Q: What does r²SCAN+SOC give for KPt2S3 (R-3m, #166) (remark: The undoped crystal's own electrons and holes change the coefficient by 10 μV/K or more up to 10¹⁸ per cm³ at 900 K, and the second set's often at heavier doping and lower temperature too. Those values hang on the gap, and on giving electrons and holes the same relaxation time. r2SCAN usually makes a gap too narrow. HSE06 gives these bands a gap of 2.03 eV)?
A: The undoped conductivity over relaxation time (900 K) is 0.0060 ×10¹⁸ per Ω m s.

Task: estimate the r²SCAN+rVV10 shifted to the HSE06 gap result for C4H16Cl4CuN6 (C2/c, #15).
Answer: onset of direct absorption at 1 per μm 2.98 eV, calculated onset above band gap 0.04 eV, onset of direct absorption at 10 per μm 2.98 eV, direct absorption at 589 nm 0.00 per μm and efficiency of an ideal solar cell 0.5 μm thick by direct absorption 3.5 %

Task: estimate the r2SCAN result for YAg2InS4 (Imma, #74).
Answer: mean electron mass 0.30 electron masses

Task: estimate the r²SCAN+U result for V4OF11 (C2).
Answer: net moment 0.06 μB per atom

Task: estimate the r²SCAN+rVV10 result for Ba2PdGe (R3m, #160).
Answer: cohesive energy 3.89 eV/atom and density 4.90 g/cm³

Q: What does r²SCAN+rVV10 give for substitutional Sb on the S site (SbS) in NbMo3SSe7 (P3m1, #156) (1 in every 4 substituted)?
A: The substitution energy is 2.23 eV.

Task: estimate the r²SCAN+rVV10 result for La2SbN (Pnma, #62).
Answer: shear modulus 22.5 GPa, Young's modulus 57.7 GPa, Poisson ratio 0.28, density 6.26 g/cm³, hydrostatic bulk modulus 37.4 GPa and universal anisotropy index 4.7

Task: estimate the r2SCAN result for Lu5Tl3 (P63/mcm).
Answer: states at the Fermi level 0.98 per eV per atom

Q: What does r2SCAN give for MgSn2 (Fddd, #70)?
A: The mean Bader charge (Mg) is 1.49 e and the mean Bader charge (Sn) is -0.74 e.

Q: What does r²SCAN+rVV10 give for MgCl2(0001) [P-3m1]/FeP2(010) [Pnnm]?
A: The work of separation is 0.207 J/m², the shortest distance across is 3.49 Å and the interface dipole is -0.0993 eV.

Task: estimate the r2SCAN result for C15b MgCu4Sn.
Answer: colour CIELAB (L*) 89, colour CIELAB (a*) -1, colour CIELAB (b*) 5 and colour CIELAB (C*) 5

Task: estimate the r2SCAN result for TiMnNi2Pt2Al2 (P-4m2, #115).
Answer: mean interband ε2 from 800 to 2500 nm 22

Task: estimate the r²SCAN+rVV10 result for C16H20MnN10O4S2 (P-1).
Answer: net moment 0.09 μB per atom

Task: estimate the r2SCAN result for MgZr2Au6 (C2/m, #12).
Answer: mean interband ε2 from 800 to 2500 nm 27

Task: estimate the r²SCAN+rVV10 with HSE06 band edges result for Fe3Al(100) [Fm-3m]/PbZrO3(001) [Pbam] (remark: this method failed a lab check: a barrier's change between two metals on one substrate).
Answer: electron barrier 0.80 eV and hole barrier 2.73 eV

Task: estimate the r²SCAN+rVV10 result for K3Sm2TbSe6 (C2/m, #12).
Answer: electron mass (along b) 0.46 m_e, electron mass (along a) 0.46 m_e and electron mass (normal to the ab plane) 0.72 m_e

Q: What does r2SCAN give for the (110) surface of Pd4Hg5Sb (Cmmm)?
A: The work function is 4.59 eV.

Q: What does r2SCAN give for NiPtAl2 (P4/mmm, #123) (+1.5% shear deformation between [100] and [001])?
A: The density of states within about 0.2 eV of the Fermi level is 0.401 states/eV per atom, the mean Fermi velocity is 6.790 10⁵ m/s, the energy relative to the unstrained cell is 1.052 meV/atom and the shear stress is 1.724 GPa.

Task: estimate the r2SCAN result for Cr5Rh6Al (Immm, #71).
Answer: states at the Fermi level 0.80 per eV per atom

Task: estimate the r²SCAN+U result for SrFeO2I (C2/m, #12).
Answer: energy above hull 38 meV/atom, density 4.30 g/cm³ and formation energy with spin-orbit coupling -2.060 eV/atom

Q: What does r²SCAN+U, by a search for non-collinear orders give for IrWO6 (R-3, #148)?
A: The net moment with spins free to turn is 0.00 μB per formula unit.

Q: What does r2SCAN give for Y2Ru5Ga9 (I4/mmm)?
A: The density is 8.64 g/cm³, the energy above competing phases is -31 meV/atom, the cohesive energy is 4.64 eV/atom and the states at Fermi level is 0.19 per eV per atom.

Task: estimate the r²SCAN+rVV10 result for Pt(111) deposited on orthorhombic perovskite-structured CaTiO3(100) (remark: this method failed a lab check: a work of adhesion's change between two substrates).
Answer: work of separation 1.15 J/m², work of adhesion (at most twice the metal's surface energy) 1.15 J/m² and contact angle 117 degrees

Task: estimate the r²SCAN+rVV10 with HSE06 band edges result for substitutional Li on the Cd site (LiCd) in Cd2Sn2SbP3 (C2, #5) (growth conditions giving the lowest defect formation energy).
Answer: formation energy with Fermi level in mid gap 0.81 eV